MgZnCoF6 in P-31c; HSE06; maximum absolute site-projected moment within Co spheres 2.66 Bohr magnetons
K3CdF6 in P-1; HSE06; maximum absolute site-projected moment within Cd spheres 0.24 Bohr magnetons; maximum absolute site-projected moment within F spheres 0.23 Bohr magnetons
Pb2MnSnCl8 in P2/m; HSE06; maximum absolute site-projected moment within Mn spheres 4.51 Bohr magnetons
CaLaCu2O5 in P4/mmm; HSE06; maximum absolute site-projected moment within Cu spheres 0.77 Bohr magnetons; maximum absolute site-projected moment within O spheres 0.40 Bohr magnetons
CuH3IO6·H2O in P212121; HSE06; maximum absolute site-projected moment within Cu spheres 0.77 Bohr magnetons
Ba2CoB6O12 in R-3; HSE06; maximum absolute site-projected moment within Co spheres 2.67 Bohr magnetons
CaLa2CoO6 in P21/c; HSE06; maximum absolute site-projected moment within Co spheres 1.02 Bohr magnetons
La7RuCl12 in R-3; HSE06; maximum absolute site-projected moment within Ru spheres 0.26 Bohr magnetons; maximum absolute site-projected moment within La spheres 0.10 Bohr magnetons
Mn2VO4(OH) in Pnma; HSE06; maximum absolute site-projected moment within Mn spheres 4.22 Bohr magnetons
Ni3O2(BO3) in P2/m; HSE06; maximum absolute site-projected moment within Ni spheres 1.67 Bohr magnetons
Sr2AgF8 in Immm; HSE06; maximum absolute site-projected moment within F spheres 0.48 Bohr magnetons
ZnMnRuO6 in P42nm; HSE06; maximum absolute site-projected moment within Mn spheres 2.60 Bohr magnetons; maximum absolute site-projected moment within Ru spheres 1.04 Bohr magnetons; maximum absolute site-projected moment within O spheres 0.18 Bohr magnetons